First-principles data

At the r²SCAN level, a Br dopant on a S site (BrS) (site 2 of 5) in TaW3S5Te3 (space group Pm, no. 6) (1 in 10) shows a near-Fermi-level density of states (DOS, window half-width ≈ 0.4 eV) of 0.298 states/eV per atom.
According to optB88-vdW, a neutral vacant Nb site (Va_Nb) (site 1 of 2) in Nb3V2N5 (space group P-6m2, no. 187) (40-atom cell) has a near-Fermi-level density of states (DOS, window half-width ≈ 0.4 eV) of 0.289 states/eV per atom.
According to SCAN+rVV10, CaCo2SiSb (space group Fmm2, no. 42) has a near-Fermi-level density of states (DOS, window half-width ≈ 0.4 eV) of 0.552 states/eV per atom.
According to HSEsol, A15 Ti3Pt has a near-Fermi-level density of states (DOS, window half-width ≈ 0.4 eV) of 0.827 states/eV per atom.